Ag5Co [P4/mmm] / PET-OMat-S (machine-learned potential) / volume of the unit cell (6 atoms) 100.1 Å³ / volume per atom 16.69 Å³
As2In4NP [P3m1] / r2SCAN meta-GGA / volume of the unit cell (Z = 1) 194.9 Å³ / volume per atom 24.36 Å³
BaP4O11 [P21/c] / r2SCAN meta-GGA / volume of the unit cell 1126 Å³ / number of formula units Z 4
BCl3 [P63/m] / r2SCAN+D3(BJ) / volume of the unit cell 204.7 Å³ / number of atoms in the cell 8
Ga7In5 [P1] / r2SCAN meta-GGA / volume of the unit cell 265.7 Å³ / number of atoms in the cell 12
RhY3Zn2 [P4/mmm] / WC / volume of the unit cell 126.1 Å³ / number of formula units Z 1
In5SSb3 [P63/mcm] / DFT (PBEsol) / volume of the unit cell (Z = 2) 461.4 Å³
GeSi3 [R3m] / MS-PBEl / volume of the unit cell (hexagonal axes) 250.4 Å³ / number of formula units Z 3 / volume per atom 20.87 Å³